First-principles data

monoclinic sodium actinium iodide (NaAcI4) (C2/m)
functional: r2SCAN+rVV10
calculated least direct gap with spin-orbit coupling: 2.95 eV

hexagonal intermetallic Ca3Mg3Ga2 (P-62m)
functional: GGA-PBEsol
lowest optical phonon at the zone centre (negative if imaginary): 82.28 cm⁻¹

monoclinic intermetallic Mg2Au2Ga3 (C2/m)
functional: r²SCAN
plasma frequency: 6.41 eV
rms Fermi velocity: 10.4 ×10⁵ m/s
resistivity times mean free path: 13.1 ×10⁻¹⁶ Ω m²
lowest plasma frequency: 5.70 eV
highest plasma frequency: 6.77 eV
resistivity times mean free path along best axis: 12.1 ×10⁻¹⁶ Ω m²

trigonal silver iron fluoride (Ag2FeF8) (P-3m1)
functional: r2SCAN+U
magnetic moment: 0.00 μB/atom